DFT results

Q: What does r²SCAN give for trigonal Li3PrSb2 in P-3m1?
A: The praseodymium 5d density of states at the Fermi energy per eV per praseodymium atom is 0.060, the antimony 5s density of states at the Fermi energy per eV per antimony atom is 0.00 and the antimony 5p density of states at the Fermi energy per eV per antimony atom is 0.011.

Q: What does r²SCAN give for Sr3Al4 in Immm?
A: The strontium 4d density of states at the Fermi energy per eV per strontium atom is 0.46 and the aluminum 3p density of states at the Fermi energy per eV per aluminum atom is 0.59.

Q: What does r²SCAN give for NiCuSb$_2$ in #164?
A: The nickel 3d density of states at the Fermi energy per eV per nickel atom is 0.34, the copper 3d density of states at the Fermi energy per eV per copper atom is 0.11, the antimony 5s density of states at the Fermi energy per eV per antimony atom is 0.062 and the antimony 5p density of states at the Fermi energy per eV per antimony atom is 0.35.

Task: estimate the r²SCAN result for Eu$_2$O$_2$S in #164.
Answer: europium 5d density of states at the Fermi energy per eV per europium atom 0.046, europium 4f density of states at the Fermi energy per eV per europium atom 1.03, oxygen 2p density of states at the Fermi energy per eV per oxygen atom 0.13 and sulfur 3p density of states at the Fermi energy per eV per sulfur atom 0.27

Q: What does r²SCAN give for YRh$_3$P in #107?
A: The yttrium 4d density of states at the Fermi energy per eV per yttrium atom is 0.18, the rhodium 4d density of states at the Fermi energy per eV per rhodium atom is 0.45 and the phosphorus 3p density of states at the Fermi energy per eV per phosphorus atom is 0.21.

Q: What does r²SCAN give for Hf3Zr2As2 in C2/m?
A: The hafnium 5d density of states at the Fermi energy per eV per hafnium atom is 0.85, the zirconium 4d density of states at the Fermi energy per eV per zirconium atom is 0.89, the arsenic 4s density of states at the Fermi energy per eV per arsenic atom is 0.014 and the arsenic 4p density of states at the Fermi energy per eV per arsenic atom is 0.11.

Task: estimate the r²SCAN result for Y$_2$ScHfAs$_4$ in #10.
Answer: yttrium 4d density of states at the Fermi energy per eV per yttrium atom 0.27, scandium 3d density of states at the Fermi energy per eV per scandium atom 0.31, hafnium 5d density of states at the Fermi energy per eV per hafnium atom 0.49, arsenic 4s density of states at the Fermi energy per eV per arsenic atom 0.003 and arsenic 4p density of states at the Fermi energy per eV per arsenic atom 0.073

Task: estimate the r²SCAN result for Cr3GaC in Pm-3m.
Answer: chromium 3d density of states at the Fermi energy per eV per chromium atom 0.66, gallium 4s density of states at the Fermi energy per eV per gallium atom 0.00, gallium 4p density of states at the Fermi energy per eV per gallium atom 0.007 and carbon 2p density of states at the Fermi energy per eV per carbon atom 0.022